## Au2Mn2OF6 in Fd-3m
PBE+U results
unit cell volume (Z = 8): 1232 Å³